compound & symmetry & case & theory & remark & result \\
\hline
cubic HgCd$_3$S$_4$ & #215 & - & r2SCAN+rVV10 & - & vibrational free energy (50 K) 30 meV/atom; vibrational free energy (100 K) 23 meV/atom; vibrational free energy (200 K) -1 meV/atom; vibrational free energy (298 K) -36 meV/atom; vibrational free energy (600 K) -185 meV/atom; vibrational free energy (1000 K) -442 meV/atom \\
orthorhombic Er$_2$HfS$_5$ & #62 & sulfur self-interstitial ($\mathrm{S_{i}}$), in the growth environment that most promotes this defect & r2SCAN with HSE06 band edges & further charges may be stable & formation energy with Fermi level at valence band top (charge +2) 1.05 eV; formation energy with Fermi level at valence band top (charge +1) 1.91 eV; formation energy with Fermi level at valence band top (charge 0) 2.19 eV; formation energy with Fermi level at valence band top (charge -2) 6.04 eV \\
tetragonal Y$_3$Pd$_{12}$Al & #123 & - & r2SCAN meta-GGA & - & absorption of a small sphere in water (400 to 700 nm) 10 μm²/μm³; absorption of a small sphere in water (700 to 1350 nm) 6.5 μm²/μm³ \\
hexagonal BaMn$_2$Ga$_9$ & #191 & - & r2SCAN meta-GGA & - & volume 18.8 Å³ per atom \\
orthorhombic PrRhC$_2$ & #38 & holes & r2SCAN+SOC & The undoped crystal's own electrons and holes change the coefficient by 10 μV/K or more up to 10²¹ per cm³ at 300 K, up to 10²¹ at 600 K and up to 10²¹ at 900 K, and the second set's often at heavier doping and lower temperature too. Those values, of which some even have their sign reversed, hang on the overlap, and on giving electrons and holes the same relaxation time. r2SCAN can close a real gap & Seebeck coefficient at 900 K (doping 1e+18 per cm³) -18 μV/K; Seebeck coefficient at 900 K (doping 1e+19 per cm³) -18 μV/K; Seebeck coefficient at 900 K (doping 1e+20 per cm³) -18 μV/K; Seebeck coefficient at 900 K (doping 1e+21 per cm³) -10 μV/K \\
glassy Si$_{26.7}$Y$_8$O$_{65.3}$ & - & - & r2SCAN+rVV10 & a learned potential made the glass & density 2.91 g/cm³ \\
hexagonal Re$_3$N & #187 & - & r2SCAN meta-GGA & - & phonon energy below which half of the resistivity at 77 K lies 19 meV \\
monoclinic Ra$_2$I$_3$Br & #12 & - & r2SCAN+rVV10 & - & volume 47.4 Å³ per atom \\
tetragonal Y$_2$PdAg & #123 & biaxially strained by +1% in the (110) plane & HSE06 hybrid DFT & - & density of states within about 0.2 eV of the Fermi level 0.570 states/eV per atom; energy relative to the unstrained cell 1.767 meV/atom; mean in-plane stress, positive in tension 1.230 GPa \\
zinc-blende indium(III) nitride & - & - & r2SCAN meta-GGA & - & shear modulus (Hill average) 55.28 GPa; Young's modulus (Hill average) 146.5 GPa; elastic constant C11 178.6 GPa; elastic constant C12 120.0 GPa; elastic constant C44 84.40 GPa; highest zone-centre vibration of the computed cell 573.0 cm⁻¹ \\
K4Au7Ge2 & R-3m & Ga substituting for Ge, 1 in 4 & DFT-LDA & - & density of states within about 0.4 eV of the Fermi level 0.252 states/eV per atom \\
orthorhombic Sr$_3$CaO$_4$ & #65 & strontium vacancy ($\mathrm{V_{Sr}}$), Wyckoff position 2a at (0, 0, 0), chemical potentials most favourable to the defect & r2SCAN with HSE06 band edges & further charges may be stable & formation energy with Fermi level at valence band top (charge -1) 3.58 eV; formation energy with Fermi level at valence band top (charge -2) 4.74 eV \\
triclinic Li$_2$UMo$_2$O$_{10}$ & #2 & - & r2SCAN meta-GGA & - & electrons per atom (filled shells, U 6d) 1.6; band centre from the valence band top (filled shells, U 6d) -2.99 eV; electrons per atom (filled shells, U 5f) 2.6; band centre from the valence band top (filled shells, U 5f) -1.51 eV; electrons per atom (filled shells, Mo 4d) 3.4; band centre from the valence band top (filled shells, Mo 4d) -3.62 eV \\
YInSe3 & R3m & - & HSE06 hybrid DFT & - & theoretical least direct gap 1.46 eV; theoretical band gap with spin-orbit coupling 1.31 eV; theoretical least direct gap with spin-orbit coupling 1.31 eV \\
triclinic C$_8$H$_{13}$NO$_3$ & #2 & - & HSE06 hybrid DFT & - & theoretical band gap 5.53 eV \\
orthorhombic TiTa$_2$Si & #63 & - & r2SCAN meta-GGA & - & states at the Fermi level 0.57 per eV per atom \\